Computed values

1. monoclinic ordered AgGaS<sub>1.5</sub>Te<sub>0.5</sub> (C2, #5), (001) plane strained biaxially by +3%, remaining dimensions unchanged: DFT-PBEsol calculated smallest direct gap 0.505 eV
2. orthorhombic Mg<sub>14</sub>NiMnO<sub>16</sub> (magnesium nickel manganese oxide) (Pmmm, #47), at 600 kelvin: r2SCAN+U frequency below which heat is carried in 100 nm grains (50%) 145 cm-1, frequency below which heat is carried in 100 nm grains (90%) 386 cm-1